Simulation summary

We ran r2SCAN on ordered Mg₀.₈Cd₀.₂S [P3m1] and found that its frequency of the most intense Raman mode is 63 cm-1, its Raman peak area percent (strongest line) is 34, its differential Raman cross section per unit volume of the strongest line is 38 ×10⁻⁹ per cm per sr, its total Raman scattering efficiency S is 110 ×10⁻⁹ per cm per sr and its average ion-clamped dielectric constant is 4.05.
We ran r2SCAN on a Sc dopant on an Al site (ScAl) in amorphous Zr₂Al₂O₇ (averaged over sites, EF = E_VBM, μ_Sc from hcp Sc and μ_Al from fcc Al) (remark: the same calculation in HSE06 failed its lab check; a learned potential made the glass) and found that its ΔHf of the defect, charge state +1 is -0.90 eV, its ΔHf of the defect, charge state 0 is -0.78 eV and its ΔHf of the defect, charge state -1 is 3.06 eV.
We ran HSE06 on the barium iridium oxide BaIrO₅ [P1̄] and found that its largest sphere-integrated O moment magnitude is 0.46 Bohr magnetons and its largest sphere-integrated Ir moment magnitude is 0.30 Bohr magnetons.
When orthorhombic gadolinium trifluoride is calculated with r2SCAN, the bulk modulus B0 is 126 GPa.